## FeAl2B6 (R-3m, no. 166)
optB88-vdW results
remark: another spin order may be lower
magnetic moment: 2.0 μB per formula unit

## calcite-type InBO3 (R-3c)
vdW-DF-cx results
magnetic moment: 0.00 μB per formula unit

## NbMoV2Se8 (Pmmm)
DFT (r2SCAN) results
remark: doubtful; another spin order may be lower
magnetic moment: 3.89 μB per formula unit

## La4Ga2SbP (Amm2, no. 38)
SCAN results
magnetic moment: 0.00 μB per formula unit

## Li2PdCl4 (Cmce)
DFT (r2SCAN) results
magnetic moment: 0.00 μB per formula unit

## AcPt3B (P4mm)
DFT (PBE) results
magnetic moment: 0.00 μB per formula unit

## MnCo7 (P-6m2)
DFT (r2SCAN) results
magnetic moment: 15.80 μB per formula unit

## Ba4CoNbO8 (Cmmm, no. 65)
r2SCAN+U results
magnetic moment: 0.00 μB per formula unit